Calculated properties

Q: What does DFT-r2SCAN give for orthorhombic Sc₃Pt₃Si₂ in Cmcm?
A: The cell volume V is 557.8 Å³ and the number of formula units Z is 4.

Q: What does DFT-r2SCAN give for Os2GaB in Amm2?
A: The unit cell volume is 96.80 Å³ and the number of atoms in the cell is 8.

Q: What does DFT-r2SCAN give for trigonal Ir₃InGa₂ in P3̄m1?
A: The cell volume (6 atoms) is 89.70 Å³.

Q: What does DFT-r2SCAN give for BiGeAsO6 in P312?
A: The conventional cell volume (9 atoms) is 106.5 Å³ and the volume per atom is 11.83 Å³.

Task: estimate the r2SCAN+rVV10 result for antiperovskite La₃SnN.
Answer: volume of the conventional unit cell 131.8 Å³, number of formula units Z 1 and volume per atom 26.37 Å³

Q: What does r2SCAN+D3(BJ)-ATM give for monoclinic C₂₄H₁₆S₂ in P2₁/c?
A: The volume of the conventional unit cell is 817.1 Å³, the number of formula units Z is 2 and the volume per atom is 9.728 Å³.

Task: estimate the PBE+U result for hexagonal Ni₂Mo₃O₈ in P6₃mc.
Answer: cell volume (26 atoms) 294.3 Å³

Q: What does DFT-r2SCAN give for triclinic BaHB₂O₄(OH) in P1?
A: The conventional cell volume (10 atoms) is 107.3 Å³.

Task: estimate the HSE06+D3 result for monoclinic PbF₃ in P2₁/m.
Answer: cell volume V (16 atoms) 226.1 Å³

Q: What does MACE-MPA-0 (machine-learned potential) give for monoclinic AlNbO4 in C2/m?
A: The unit cell volume is 295.4 Å³ and the number of formula units Z is 4.

Task: estimate the B3LYP result for P-phase NaNbO₃ in Pbcm.
Answer: cell volume V 484.8 Å³ and number of atoms in the cell 40

Task: estimate the DFT-HSE06 result for Al4NSb3 in I-42m.
Answer: volume of the conventional unit cell 363.8 Å³ and number of atoms in the cell 16

Q: What does r2SCAN+rVV10 give for orthorhombic LiYbBi in Pnma?
A: The unit cell volume (Z = 4) is 296.6 Å³.

Q: What does BEEF-vdW give for CrAl in Pm-3m (remark: not the ground state)?
A: The unit-cell volume (2 atoms) is 27.92 Å³ and the volume per atom is 13.96 Å³.

Q: What does DFT-HSE06 give for triclinic Pt₅Sn in P1̄?
A: The unit cell volume is 95.15 Å³ and the number of atoms in the cell is 6.

Task: estimate the DFT-PBE result for cubic PdIn in Pm3̄m.
Answer: cell volume V (2 atoms) 36.11 Å³

Q: What does DFT-PBEsol give for tetragonal Ge₂SnSiP₄ in I4̄ (remark: doubtful: it relaxed to a cell whose proportions differ from the given one's by over 8%)?
A: The volume of the unit cell is 317.8 Å³ and the number of formula units Z is 2.

Q: What does DFT-PBEsol give for trigonal CdGeNSb in P3m1?
A: The volume of the conventional unit cell is 89.37 Å³ and the number of formula units Z is 1.

Task: estimate the PET-OMat-S (machine-learned potential) result for Rb2TiBrCl5 in I4mm.
Answer: volume of the conventional unit cell 556.0 Å³ and number of atoms in the cell 18

Task: estimate the AM05 result for orthorhombic FeOs₃In₁₂ in Amm2.
Answer: unit cell volume (32 atoms) 698.4 Å³

Q: What does DFT-PBEsol give for SiGe in Pmma?
A: The unit cell volume is 85.77 Å³ and the number of formula units Z is 2.

Q: What does r2SCAN+rVV10 give for trigonal Hf₂TiC₂N in P3m1?
A: The unit-cell volume (Z = 1) is 68.48 Å³.

Task: estimate the DFT-r2SCAN result for HfWN in P4/nmm.
Answer: volume of the conventional unit cell 79.32 Å³ and number of atoms in the cell 6

Task: estimate the DFT-HSE06 result for monoclinic SrAlBO₄ in Cc.
Answer: volume of the conventional unit cell 328.4 Å³, number of formula units Z 4 and volume per atom 11.73 Å³

Q: What does r2SCAN+rVV10 give for Cu2CdO2 in P-4c2?
A: The unit cell volume is 139.7 Å³ and the number of atoms in the cell is 10.

Q: What does PET-MAD-S 1.6 (machine-learned potential) give for orthorhombic ZnSiAs₂ in Pna2₁?
A: The unit cell volume (16 atoms) is 344.8 Å³.

Task: estimate the SevenNet-0 (machine-learned potential) result for zinc blende ScN in F4̄3m.
Answer: conventional cell volume 117.5 Å³ and number of atoms in the cell 8

Task: estimate the DFT-r2SCAN result for tetragonal ZnBeSe₂ in I4̄2d.
Answer: unit cell volume 316.2 Å³ and number of atoms in the cell 16

Task: estimate the vdW-DF result for tetragonal ZnSnO₂ in P4mm.
Answer: volume of the conventional unit cell (4 atoms) 76.74 Å³ and volume per atom 19.19 Å³

Q: What does DFT-r2SCAN give for rhombohedral Zr₃NO in R3̄?
A: The volume of the conventional unit cell (hexagonal axes, 30 atoms) is 433.1 Å³ and the volume per atom is 14.44 Å³.

Task: estimate the DFT-r2SCAN result for tetragonal GeO₂ in I4̄m2.
Answer: unit cell volume 410.6 Å³ and number of atoms in the cell 24

Q: What does MACE-MPA-0 (machine-learned potential) give for zinc blende ZnSe?
A: The unit cell volume is 189.9 Å³ and the number of atoms in the cell is 8.